We ran GGA-PBEsol on Fe3AlSi2 (P4/mmm) and found that its unit-cell volume is 63.30 Å³ and its number of atoms in the cell is 6. When WNiIr (Ama2) is calculated with r²SCAN, the unit-cell volume is 161.6 Å³ and the number of atoms in the cell is 12. We ran LAK on BaSrOsRhO6 (R3) and found that its unit-cell volume (hexagonal axes, 30 atoms) is 398.3 Å³. When Ni4Ag (Immm) is calculated with GAM, the unit-cell volume (10 atoms) is 126.6 Å³. When CaScS2 (R-3m) is calculated with mBEEF, the unit-cell volume (hexagonal axes) is 245.2 Å³ and the number of formula units Z is 3. When tin disulfide (SnS2) (I-42d) is calculated with TM, the unit-cell volume (Z = 4) is 319.6 Å³ and the volume per atom is 26.64 Å³. We ran r²SCAN+rVV10 on mercury(II) cyanamide (HgCN2) (P21/c) and found that its unit-cell volume is 240.2 Å³ and its number of atoms in the cell is 16. When holmium bismuthide (HoBi) (Fm-3m) is calculated with PBE+U, the unit-cell volume is 261.8 Å³ and the number of formula units Z is 4. We ran r²SCAN on Hf2CoCuGe2 (P3m1) and found that its unit-cell volume (Z = 1) is 93.47 Å³. When ZrMo3N4 (C2/m) is calculated with PET-OMat-S (machine-learned potential), the unit-cell volume (Z = 2) is 171.9 Å³. We ran r²SCAN+rVV10 on Rb2ZrTe2Se (Cmc21) and found that its unit-cell volume is 961.4 Å³ and its number of formula units Z is 4. When Na6Mn5Te8 (C2) is calculated with r²SCAN, the unit-cell volume is 1162 Å³, the number of formula units Z is 2 and the volume per atom is 30.57 Å³. When SiSn (I-4m2) is calculated with r²SCAN+rVV10, the unit-cell volume is 85.62 Å³ and the number of formula units Z is 2. When Pb2CdSnTe4 (P4mm) is calculated with PET-OMat-S (machine-learned potential), the unit-cell volume is 266.5 Å³, the number of atoms in the cell is 8 and the volume per atom is 33.31 Å³. We ran r²SCAN on BaCaGa2Si2 (P63/mmc) and found that its unit-cell volume is 289.1 Å³, its number of formula units Z is 2 and its volume per atom is 24.09 Å³. We ran GGA-PBEsol on ZnAs2 (P43212) and found that its unit-cell volume (24 atoms) is 551.9 Å³.